Within r2SCAN, LaMg4Cu (P-62m) is found to have a volume of 23.3 Å³/atom.

Within HSE06, Hf2O (P-3m1) is found to have a formation energy of -1.76 eV/atom.

Within r²SCAN+rVV10, Tb2BeS4 (terbium beryllium sulfide) (Pm, monoclinic) (remark: 4f moments left out) is found to have a net magnetic moment of 0.00 μB/atom.

Within PBE, Ba2ZnSb2 (barium zinc antimonide) (Ibam, orthorhombic) is found to have a density of 5.32 g/cm³, an energy above competing phases of -57 meV/atom and a cohesive energy of 2.95 eV/atom.